{"compound": "Au8Al3 crystal", "method": "r2SCAN", "ΔV/V on formation from the elements [%]": -1.98, "formation energy [kJ/mol]": -288.6, "signed distance to the convex hull of competing phases (negative if stable) [kJ/mol]": -2.1}
{"compound": "Pd2Sn", "method": "r2SCAN", "ΔV/V on formation from the elements [%]": -12.2, "formation energy [kJ/mol]": -167.4, "signed distance to the convex hull of competing phases (negative if stable) [kJ/mol]": -7.5, "tensile modulus [GPa]": 68.7, "incompressibility [GPa]": 144, "shear modulus G [GPa]": 24}
{"compound": "Ag3Sn with Zn on 9 of 18 Ag sites", "method": "r2SCAN", "remark": "it fails the test of stability", "ΔV/V on formation from the elements [%]": 0.198, "formation energy [eV/atom]": 0.0566, "signed distance to the convex hull of competing phases (negative if stable) [eV/atom]": 0.081}
{"compound": "CoSb2", "method": "r2SCAN", "ΔV/V on formation from the elements [%]": -18.4, "formation energy [kJ/mol]": -29.01, "signed distance to the convex hull of competing phases (negative if stable) [kJ/mol]": 9.6, "tensile modulus [GPa]": 178, "incompressibility [GPa]": 107, "shear modulus G [GPa]": 73}
{"compound": "Au7Ga2 with 4/21 substitution of Au atoms by Pd", "method": "r2SCAN", "ΔV/V on formation from the elements [%]": -3.92, "formation energy [eV/atom]": -0.194, "signed distance to the convex hull of competing phases (negative if stable) [eV/atom]": 0.035}
{"compound": "PdZn", "method": "r2SCAN", "ΔV/V on formation from the elements [%]": -5.14, "formation energy [kJ/mol]": -116.2, "signed distance to the convex hull of competing phases (negative if stable) [kJ/mol]": -46, "tensile modulus [GPa]": 163, "incompressibility [GPa]": 160, "shear modulus G [GPa]": 61}
{"compound": "FeSn with Co on 1 of 12 Fe sites", "method": "r2SCAN", "ΔV/V on formation from the elements [%]": -6.48, "formation energy [eV/atom]": 0.0072, "signed distance to the convex hull of competing phases (negative if stable) [eV/atom]": 0.0266}
{"compound": "NiSb3 crystal", "method": "r2SCAN", "ΔV/V on formation from the elements [%]": -7.99, "formation energy [kJ/mol]": -50.4, "signed distance to the convex hull of competing phases (negative if stable) [kJ/mol]": 6.0}
{"compound": "Cu3Sn crystal", "method": "r2SCAN", "ΔV/V on formation from the elements [%]": -9.40, "formation energy [kJ/mol]": -0.76, "signed distance to the convex hull of competing phases (negative if stable) [kJ/mol]": 9.24, "tensile modulus [GPa]": 128.900, "incompressibility [GPa]": 124.6, "shear modulus G [GPa]": 48.5}
{"compound": "Cu3Sn with Au substituted for 6 of the 30 Cu atoms and Zn for 2 of the 10 Sn atoms", "method": "r2SCAN", "ΔV/V on formation from the elements [%]": -6.87, "formation energy [eV/atom]": -0.0290, "signed distance to the convex hull of competing phases (negative if stable) [eV/atom]": 0.046}
{"compound": "Ni3Sn4 with Au on 1 of 9 Ni sites and In on 1 of 12 Sn sites", "method": "r2SCAN", "ΔV/V on formation from the elements [%]": -11.0, "formation energy [eV/atom]": -0.231, "signed distance to the convex hull of competing phases (negative if stable) [eV/atom]": 0.019}
{"compound": "CuAl with 4/10 substitution of Cu atoms by Ni", "method": "r2SCAN", "ΔV/V on formation from the elements [%]": -2.22, "formation energy [eV/atom]": -0.407, "signed distance to the convex hull of competing phases (negative if stable) [eV/atom]": 0.030}